r2SCAN gives a dilute Mn solute in Cr3C (space group Pnma) (remark: it replaces Cr) a heat of solution at saturation of 0.00 eV, a change of volume of 0.9 Å³ per solute atom and a solute moment of 2.5 μB.
r2SCAN predicts that the dilute point defect O_{N} in N4Ti3Zr (space group Pm-3m, cubic) has a heat of solution at saturation of 0.29 eV and a change of volume of 1.7 Å³ per solute atom.
r2SCAN predicts that Cr as a dilute alloying solute in δ-NW (remark: it replaces W) has a heat of solution at saturation of -1.00 eV, a change of volume of -1.6 Å³ per solute atom and a solute moment of 2.8 μB.
r2SCAN predicts that Sn as a dilute alloying solute in rocksalt CNb (remark: it replaces Nb) has a heat of solution at saturation of 3.97 eV and a change of volume of 3.9 Å³ per solute atom.
r2SCAN gives Zr as a dilute alloying solute in velikite (Cu2HgS4Sn) (remark: it replaces Sn) a heat of solution at saturation of 0.97 eV and a change of volume of 0.0 Å³ per solute atom.
r2SCAN predicts that Zr as a dilute alloying solute in Ge3Mo5 (space group I4/mcm, tetragonal) (remark: it replaces Mo) has a heat of solution at saturation of 0.25 eV and a change of volume of 5.8 Å³ per solute atom.
r2SCAN predicts that Fe as a dilute alloying solute in orthorhombic GeNi (space group Pnma, orthorhombic) (remark: it replaces Ni) has a heat of solution at saturation of 0.33 eV, a change of volume of 0.6 Å³ per solute atom and a solute moment of 1.8 μB.
r2SCAN gives As as a dilute alloying solute in B3Ni4 (space group C2/c, monoclinic) (remark: it replaces B) a heat of solution at saturation of 2.11 eV and a change of volume of 8.8 Å³ per solute atom.